First-principles data

Within r2SCAN+rVV10, CsAgPuCl5 in C2/c is found to have an energy above hull of 64 meV/atom, a cohesive energy of 3.75 eV/atom, a density of 4.24 g/cm³ and a formation energy with spin-orbit coupling of -1.959 eV/atom.